DFT results

Task: estimate the G₀W₀@r2SCAN, plus r2SCAN's shift by spin-orbit coupling result for tetragonal ordered In0.5Al0.5P in I-42d, No. 122 (structure relaxed at the r²SCAN level).
Answer: calculated smallest direct band-gap energy E_g,dir 2.55 eV
Experiment gives In0.5Al0.5P (alloy, F-43m) a smallest direct gap of 2.61 eV (film, 6e+17 carriers per cm³, p-type cladding layer in laser structure, photoreflectance).

Task: estimate the DFT-HSE06 result for orthorhombic francium sodium gallium phosphide Fr2NaGaP2 in Ibam, No. 72.
Answer: calculated smallest direct band-gap energy E_g,dir 1.80 eV, calculated E_gap with SO coupling 1.75 eV and calculated smallest direct gap including spin–orbit coupling (SOC) 1.75 eV

Q: What does DFT-HSE06 give for monoclinic KS4SiTb in P21, No. 4 (remark: 4f levels left out)?
A: The calculated smallest direct band-gap energy E_g,dir is 3.85 eV.

Task: estimate the DFT-HSE06 result for trigonal potassium calcium vanadium fluoride K3Ca2VF9 in P-3m1, No. 164.
Answer: calculated smallest direct band-gap energy E_g,dir 2.98 eV